{"compound": "AlZrSbO₆(110) surface", "space_group": "No. 102", "system": "terminated by 2 O over O", "method": "r²SCAN", "height of occupied surface states above the valence-band maximum (VBM) [eV]": 0.28, "surface LUMO depth below the bulk conduction band minimum [eV]": 0.58, "isotropic part of the surface stress tensor (positive for tension) [N/m]": 0.9}
{"compound": "BiGaAl₂O₆(100) surface", "space_group": "No. 15", "system": "terminated by AlO₂ over O", "method": "r²SCAN", "height of occupied surface states above the valence-band maximum (VBM) [eV]": 0.22, "isotropic part of the surface stress tensor (positive for tension) [N/m]": 1.4}
{"compound": "Ag₂VO₂(AsO₄)", "space_group": "No. 2", "system": "(001) face, terminated by a half-occupied layer of O over Ag", "method": "r²SCAN", "height of occupied surface states above the valence-band maximum (VBM) [eV]": 0.28, "isotropic part of the surface stress tensor (positive for tension) [N/m]": 0.2}
{"compound": "SrTa₄O₁₁(101̄0) surface", "space_group": "No. 182", "system": "terminated by 2 O over 2 O and 2 Ta", "method": "r²SCAN", "height of occupied surface states above the valence-band maximum (VBM) [eV]": 0.58, "isotropic part of the surface stress tensor (positive for tension) [N/m]": 2.3}
{"compound": "NiIrF₆(0001) surface", "space_group": "No. 163", "system": "terminated by a half-occupied layer of Ni over 3 F", "method": "r²SCAN", "height of occupied surface states above the valence-band maximum (VBM) [eV]": 0.18, "isotropic part of the surface stress tensor (positive for tension) [N/m]": -2.0}
{"compound": "Mg(H₂SO₄)₂(HSO₄)₂(010) surface", "space_group": "No. 14", "system": "terminated by 2 H (out of H₂O) over O (out of H₂O) and O", "method": "r2SCAN+rVV10", "height of occupied surface states above the valence-band maximum (VBM) [eV]": 0.33, "isotropic part of the surface stress tensor (positive for tension) [N/m]": 0.5}
{"compound": "Y(SO₄)(OH)", "space_group": "No. 14", "system": "(100) face, terminated by OH over O and O", "method": "r²SCAN", "height of occupied surface states above the valence-band maximum (VBM) [eV]": 0.75, "surface LUMO depth below the bulk conduction band minimum [eV]": 0.18, "isotropic part of the surface stress tensor (positive for tension) [N/m]": 0.7}
{"compound": "ZnNi₉O₁₀(101) surface", "space_group": "No. 2", "system": "terminated by 2 O (out of Ni₂O₂) over 2 Ni (out of Ni₂O₂), Ni₂O₂ and ZnNiO₂", "method": "r2SCAN+U", "height of occupied surface states above the valence-band maximum (VBM) [eV]": 1.39, "surface LUMO depth below the bulk conduction band minimum [eV]": 0.81, "isotropic part of the surface stress tensor (positive for tension) [N/m]": 0.4}